{"compound": "TiSb (titanium antimonide)", "space_group": "P6/mmm, #191", "method": "a learned potential, which relaxed it where DFT didn't", "relaxed volume (MLIP only) [Å^3/atom]": 21.49, "ΔEf (MLIP-only relaxation) [eV per atom]": -0.481, "MLIP E_hull (MLIP-relaxed structure) [meV/atom]": 82}
{"compound": "Li3FePtO5 (lithium iron platinum oxide)", "space_group": "C2/m, #12", "method": "a learned potential, which relaxed it where DFT didn't", "relaxed volume (MLIP only) [Å^3/atom]": 9.13, "ΔEf (MLIP-only relaxation) [eV per atom]": -1.674, "MLIP E_hull (MLIP-relaxed structure) [meV/atom]": 46}